Calculated properties

compound	symmetry	method	remark	result
Pd6Sn2Ge	P-62m, No. 189	r²SCAN	-	cell volume (9 atoms) 147.7 Å³
Mo4Pt3Ir	Cmm2, No. 35	PET-OMat-S (machine-learned potential)	-	cell volume (Z = 2) 243.8 Å³
LiFe2P2	Fmmm, No. 69	SevenNet-0 (machine-learned potential)	-	conventional cell volume (20 atoms) 255.6 Å³
zinc tin antimonide	I-42d, No. 122	r²SCAN	-	conventional cell volume (16 atoms) 505.1 Å³
Co2Si	Pbcm	r²SCAN	-	unit-cell volume (Z = 4) 130.7 Å³; volume per atom 10.89 Å³
ordered TlI0.8Cl0.2	I4, No. 79	r²SCAN+rVV10	-	cell volume V 795.2 Å³; number of atoms in the cell 20
Sr2InTaO6	I4/m, No. 87	HSE	-	conventional cell volume (Z = 2) 267.8 Å³; volume per atom 13.39 Å³
Ga7NP6	R3m, No. 160	GGA-PBEsol	-	unit cell volume (hexagonal axes) 790.8 Å³; number of atoms in the cell 42
fluorite titania	-	PET-OMAD-S (machine-learned potential)	-	conventional cell volume 109.0 Å³; number of atoms in the cell 12
selenium(IV) oxide	Cc, No. 9	r²SCAN	-	volume of the unit cell (Z = 4) 189.4 Å³; volume per atom 15.78 Å³
HoMn3Sn2	P-62m, No. 189	GGA-PBE	-	unit cell volume 338.9 Å³; number of atoms in the cell 18; volume per atom 18.83 Å³
Sr3As4O12Br2	R-3, No. 148	r²SCAN+rVV10	-	cell volume V (hexagonal axes) 969.6 Å³; number of atoms in the cell 63; volume per atom 15.39 Å³
cotunnite-type calcium hydride	-	vdW-DF-C09	-	unit cell volume 137.9 Å³; number of formula units Z 4
rhombohedral tungsten disulphide	-	PET-OMat-S+D3(BJ) (machine-learned potential)	-	conventional cell volume (hexagonal axes) 158.6 Å³; number of formula units Z 3
copper diphosphide	P21/c, No. 14	r²SCAN-L	-	conventional cell volume (12 atoms) 194.3 Å³
SrMg2Fe2Cu2P4	I4mm, No. 107	GGA-PBEsol	-	conventional cell volume (22 atoms) 336.2 Å³
Mg2PtO4	Cmmm, No. 65	r²SCAN	-	unit cell volume (Z = 2) 154.3 Å³
GdLu3S6	P21/m, No. 11	r²SCAN+rVV10	-	cell volume 438.2 Å³; number of atoms in the cell 20; volume per atom 21.91 Å³
CoPt2Te6	C2/m	r²SCAN+rVV10	-	cell volume V 468.9 Å³; number of atoms in the cell 18
AcHg6	P4/mmm, No. 123	r²SCAN	-	unit-cell volume 197.7 Å³; number of formula units Z 1
hauerite (MnS2)	Pa-3	r²SCAN	-	cell volume 222.1 Å³; number of atoms in the cell 12; volume per atom 18.51 Å³
LaAg2InO4	P-3m1	GGA-PBEsol	-	cell volume V (8 atoms) 135.7 Å³
ScZr4Cd	Cmmm	r²SCAN	doubtful: it relaxed to a cell whose proportions differ from the given one's by over 8%	unit cell volume 275.2 Å³; number of formula units Z 2
half-Heusler NbCoSb	-	PET-OMAD-S (machine-learned potential)	-	unit cell volume 205.6 Å³; number of formula units Z 4